Crystal	Space group	Case	Functional	Remark	Result
Ti6HfAl	P-6m2	-	r2SCAN meta-GGA	without LO-TO splitting	highest zone-center phonon frequency 284 cm⁻¹
CrAl19O30	P1	-	r2SCAN+U	-	elastic constant (C45) 3.2 GPa; elastic constant (C46) 2.5 GPa; elastic constant (C56) 20.5 GPa
IrLaBa3O6(10-11) surface	R-3c	half a layer of Ir termination above O, from the bulk band edges	r2SCAN meta-GGA	-	surface ionization energy 3.24 eV
ScCsP2Se3S4	C2	-	HSE06 hybrid DFT	-	computed band gap 2.64 eV
Pt3Ca2Ge2	C2/m	-	r2SCAN meta-GGA	-	colour CIELAB (L*) 73; colour CIELAB (a*) 4; colour CIELAB (b*) 3; colour CIELAB (C*) 5
SnLaO	P4/nmm	-	r2SCAN meta-GGA	-	volume 23.5 Å³ per atom
GaMnBa2S5	Cmc2_1	-	r2SCAN+rVV10	-	volume 24.3 Å³ per atom
Sc2MnCuGa4	Amm2	-	r2SCAN meta-GGA	-	shear modulus 57.1 GPa; Young's modulus 143 GPa; Poisson ratio 0.25; density 6.18 g/cm³; hydrostatic bulk modulus 94.7 GPa; universal anisotropy index 0.43
RuTaAs	F-43m	vacancy on the Ru sublattice (V_Ru)	r2SCAN with HSE06 band edges	-	unpaired electrons (charge +2) 0.00; unpaired electrons (charge +1) 1; unpaired electrons (charge 0) 0.00; unpaired electrons (charge -1) 1; unpaired electrons (charge -2) 0.00; unpaired electrons (charge -4) 0.00
Ga2InRuMg2	C2/m	-	OFR2	-	computed band gap 0.00 eV
cementite (Fe3C)	Pnma	-	r2SCAN meta-GGA	-	electrons per atom (filled shells, Fe 3d) 6.7; band centre from the Fermi level (filled shells, Fe 3d) -2.84 eV; electrons per atom (filled shells, C 2p) 3.5; band centre from the Fermi level (filled shells, C 2p) -5.69 eV
TcPdF6	R-3	-	r2SCAN meta-GGA	-	energy above hull 0.0 meV/atom; cohesive energy 4.04 eV/atom; density 4.93 g/cm³
Co6CaAs4	P-6m2	-	r2SCAN meta-GGA	-	mean Bader charge (Ca) 1.33 e; mean Bader charge (Co) 0.13 e; mean Bader charge (As) -0.53 e
Pb2HF10P	P-1	hole-type charge carriers	HSE06 + spin-orbit coupling	-	Seebeck coefficient at 300 K (doping 1e+18 per cm³) 666 μV/K; Seebeck coefficient at 300 K (doping 1e+19 per cm³) 468 μV/K; Seebeck coefficient at 300 K (doping 1e+20 per cm³) 273 μV/K; Seebeck coefficient at 300 K (doping 1e+21 per cm³) 104 μV/K
Sc2MgHg	Fm-3m	-	r2SCAN meta-GGA	-	plasma frequency 2.27 eV; rms Fermi velocity 2.67 ×10⁵ m/s; resistivity times mean free path 29.5 ×10⁻¹⁶ Ω m²
Zn3Nb3Ti2	Pmmm	-	r2SCAN meta-GGA	-	elastic constant (C11) 164 GPa; elastic constant (C12) 122 GPa; elastic constant (C13) 131 GPa; elastic constant (C22) 179 GPa; elastic constant (C23) 111 GPa; elastic constant (C33) 180 GPa